optB88-vdW gives Bi2O3 (Fdd2) a unit-cell volume (Z = 8) of 962.5 Å³.
GGA-PBE gives Hf2TiN3 (C2/m) a unit-cell volume (24 atoms) of 266.7 Å³ and a volume per atom of 11.11 Å³.
r2SCAN+rVV10 gives chalcopyrite MgSiP2 a unit-cell volume (Z = 4) of 331.7 Å³.
PET-MAD (a learned potential that was trained on r2SCAN), at its own relaxed structure and not DFT's gives Li3Al2 (R-3m) a unit-cell volume (hexagonal axes) of 245.3 Å³ and a number of atoms in the cell of 15.
r2SCAN meta-GGA gives SrNbNO2 (P4mm) a unit-cell volume (5 atoms) of 70.20 Å³.
r2SCAN meta-GGA gives NaTl-type LiCd (Fd-3m) a unit-cell volume (16 atoms) of 296.7 Å³ and a volume per atom of 18.54 Å³.
GGA-PBEsol predicts that CaCu5-type LaCo5 (P6/mmm) has a unit-cell volume (Z = 1) of 82.55 Å³.
r2SCAN meta-GGA predicts that EuMo2Ge2N (P4/mmm) has a unit-cell volume (Z = 1) of 98.76 Å³.